crystal & space group & case & functional & remark & result \\
\hline
GaP & - & Cd$_{\mathrm{Ga}}$–H$_{\mathrm{i}}$ center & r2SCAN meta-GGA & - & metastable double acceptor level (-/2-) above E$_v$ 1.31 eV \\
SrHI & P4/nmm & - & r2SCAN+rVV10 & - & elastic stiffness constant C$_{11}$ 65.1 GPa; elastic stiffness constant C$_{12}$ 16.2 GPa; elastic stiffness constant C$_{13}$ 18.8 GPa; elastic stiffness constant C$_{33}$ 16.7 GPa; elastic stiffness constant C$_{44}$ 20.1 GPa; elastic stiffness constant C$_{66}$ 26.0 GPa \\
cubic TiNbMoCo & No. 216 & - & r2SCAN meta-GGA & - & largest spin magnetic moment in an atom-centered sphere 1.26 μ_B \\
amorphous Ta48W26Ge17Ti9 oxide & - & - & r2SCAN+rVV10 & a learned potential made the glass; the cells have voids; this method failed its lab check; its conductivities tend to be low & AF thermal conductivity at 100 K 0.300 W/(m·K); AF thermal conductivity at 150 K 0.394 W/(m·K); AF thermal conductivity at 200 K 0.459 W/(m·K); AF thermal conductivity at 250 K 0.507 W/(m·K); AF thermal conductivity at 400 K 0.592 W/(m·K); AF thermal conductivity at 500 K 0.621 W/(m·K) \\
Gadox (Gd$_2$O$_2$S) & - & (11$\bar{2}$0) surface plane, 7.6 Å thick film & DFT (PBEsol) & - & VBM depth below vacuum 4.39 eV \\
rhombohedral Sr$_3$CdPdO$_6$ & No. 167 & - & r2SCAN meta-GGA & - & electron effective mass in the ab plane 4.3 m₀; m$_e$* along c 5.7 m₀ \\
orthorhombic Ba$_3$Ca$_4$Ag$_4$ & No. 71 & - & r2SCAN meta-GGA & metallic, and in good metals electrons carry most of the heat & B/G ratio 2.87; longitudinal speed of sound 2.81 km/s; S-wave velocity V$_S$ 1.37 km/s; average elastic wave velocity v$_m$ 1.54 km/s; Debye temperature θ$_D$ 140 K; minimal lattice thermal conductivity (k$_{min}$) 0.29 W/(m·K) \\
rhombohedral VWF$_6$ & No. 148 & - & r2SCAN+U & - & m* of holes parallel to the (001) plane 14 m₀; hole mass parallel to the c-axis 9.2 m₀ \\